{"formula": "CrNaSe₂", "sg": "No. 166", "xc": "LDA", "total magnetic moment [μB/formula unit]": 3.00}